First-principles data

| Crystal | Symmetry | Case | Functional | Remark | Result |
|---|---|---|---|---|---|
| a-Hf0.58La0.42O1.79 | - | - | r2SCAN with HSE06's shift | a learned potential made the glass | computed Tauc gap 5.322 eV; refractive index at 633 nm 2.074 |
| LaZn3 | R-3m | - | r2SCAN meta-GGA | - | resistivity times mean free path along worst axis 15.7 ×10⁻¹⁶ Ω m² |
| cubic ZrCoNiIn | F-43m, #216 | - | r2SCAN meta-GGA | - | bulk modulus 146 GPa |
| (Fe0.75Ti0.25)2O3 | R-3c, #167 | random solid solution | r2SCAN+U | - | formation energy -2.1 eV per atom |
| HoCrO3 | Pnma | - | r2SCAN+U | - | elastic constant (C44) 93.3 GPa; elastic constant (C55) 124 GPa; elastic constant (C66) 126 GPa |
| ThOsH6 | R-3m | +1% biaxial strain in the (10-10) plane | r2SCAN meta-GGA | - | computed smallest direct gap 2.861 eV |
| orthorhombic ordered Mg1.5Zn1.5Au | Cmcm, #63 | - | r2SCAN meta-GGA | - | states at the Fermi level 0.31 per eV per atom |
| SrCaBiI | R-3m | - | r2SCAN+rVV10 | - | quadrupole coupling size (Ca) 0.747 MHz; highest NQR line (Ca) 0.160 MHz; field gradient Vzz (Bi) 5.16 ×10²¹ V/m²; field gradient's asymmetry (Bi) 0.00; quadrupole coupling size (Bi) 52.7 MHz; highest NQR line (Bi) 8.78 MHz |
| tetragonal CaPt2Sn2 | P4/nmm, #129 | - | r2SCAN meta-GGA | - | mean Bader charge (Ca) 1.48 e; mean Bader charge (Pt) -1.30 e; mean Bader charge (Sn) 0.56 e |
| AcZnIO6 | P312 | - | HSE06 hybrid DFT | - | computed least direct gap 4.12 eV; computed band gap with spin-orbit coupling 4.02 eV; computed least direct gap with spin-orbit coupling 4.08 eV |
| 3C-SiC | F-43m | Fe on Si's site | r2SCAN with HSE06 band edges | - | zero phonon line (electron capture at charge +1) 1.22 eV; relaxation energy (electron capture at charge +1) 0.24 eV; mean phonon energy (electron capture at charge +1) 83 meV; lower bound on the Huang Rhys factor (electron capture at charge +1) 2.9; classical barrier to nonradiative capture (electron capture at charge +1) 1.03 eV; emission peak if radiative (electron capture at charge +1) 0.98 eV |
| triclinic C8H21Cl2NOPdS2 | P-1, #2 | - | r2SCAN+rVV10 | - | energy above hull 93 meV/atom; cohesive energy 3.97 eV/atom; density 1.83 g/cm³ |